Simulation summary

formula & space group & observed & functional & result \\
\hline
LaAlP$_{2}$O$_{8}$ & P$\bar{3}$, no. 147 & - & r2SCAN & vibrational entropy at 50 K 14 J/(mol K); vibrational entropy at 100 K 48 J/(mol K); vibrational entropy at 200 K 122 J/(mol K); vibrational entropy at 298 K 190 J/(mol K); vibrational entropy at 600 K 348 J/(mol K); vibrational entropy at 1000 K 486 J/(mol K) \\
AlCdAsSe & R3m, no. 160 & - & r2SCAN & lowest optical-branch frequency at the BZ center (negative for an imaginary mode) 52.38 cm⁻¹; linear CTE α$_{avg}$ (300 K) 5.222 ×10⁻⁶ K⁻¹; Grüneisen parameter at 300 K 0.654; isobaric heat capacity at 300 K 92.60 J/(mol K); S(298.15 K) 136.84 J/(mol K) \\
BiIn$_{4}$ & C2/m, no. 12 & - & r2SCAN+rVV10 & cohesive energy (E$_{coh}$) 2.60 eV atom⁻¹; DOS at the Fermi level 0.42 per eV per atom; bare electronic specific heat coefficient γ 4.90 mJ/(mol K²); calculated density 8.05 g/cm³; spin-orbit-corrected formation energy per atom 0.022 eV atom⁻¹ \\
CaZrO$_{3}$ (calcium zirconium oxide) & R3c, no. 161 & CaZrO3 (orthorhombic, Pnma): standard entropy = 100 J/(mol K) & r2SCAN & vibrational entropy at 50 K 4.0 J/(mol K); vibrational entropy at 100 K 20.0 J/(mol K); vibrational entropy at 200 K 61.5 J/(mol K); vibrational entropy at 298 K 98.0 J/(mol K); vibrational entropy at 600 K 174.5 J/(mol K); vibrational entropy at 1000 K 235.5 J/(mol K) \\